DFT results

LaPd<sub>2</sub>SnSb in P4/nmm, #129 | HSE06 hybrid DFT | calculated electronic band gap E<sub>g</sub> with SOC included: 0.00 eV
CeAuZn in Pnma | r2SCAN meta-GGA | calculated electronic band gap E<sub>g</sub> with SOC included: 0.00 eV